Ba2OsH6 (Fm-3m) by r²SCAN+rVV10 -> unit cell volume (36 atoms) 513.7 Å³
InScB4N6 (P3m1) by MACE-MPA-0 (machine-learned potential) -> unit cell volume 103.2 Å³, number of formula units Z 1, volume per atom 8.597 Å³
Al3InP4 (P-43m) by r²SCAN -> unit cell volume (8 atoms) 173.2 Å³, volume per atom 21.65 Å³
PdCuZn2 (P4/mmm) by GGA-PBEsol -> unit cell volume (4 atoms) 52.19 Å³
Rb2ZnF6 (Fm-3m) by HSE -> unit cell volume (Z = 4) 634.6 Å³, volume per atom 17.63 Å³
K3Cr2P3S12 (P2_1/c) by PBE0 (remark: it relaxed far from the starting structure) -> unit cell volume 2282 Å³, number of atoms in the cell 80
La4SbTe7 (P-4m2) by r²SCAN -> unit cell volume (12 atoms) 385.7 Å³
Nb3TaCN3 (Pmm2) by PET-OMat-S (machine-learned potential) -> unit cell volume (Z = 1) 89.06 Å³
V2B2C (R-3m) by GGA-PBEsol -> unit cell volume (hexagonal axes) 122.0 Å³, number of formula units Z 3
defect chalcopyrite CdAl2Te4 by GGA-PBE -> unit cell volume (Z = 2) 471.9 Å³, volume per atom 33.71 Å³
CaC2-type LuC2 (I4/mmm) by r²SCAN -> unit cell volume (Z = 2) 76.19 Å³
Ta4Tc (I4/m) by r²SCAN -> unit cell volume 171.8 Å³, number of formula units Z 2